Calculated properties

tetragonal Al2 Ga1 N5 Sc2 (I-4m2), at the lattice parameters of In2GaAl2N5 / DFT-r2SCAN / static permittivity: 11.0
triclinic Ga2 Mg1 Se1 Te3 (P1) / r²SCAN and r²SCAN+rVV10 / static permittivity: 10.0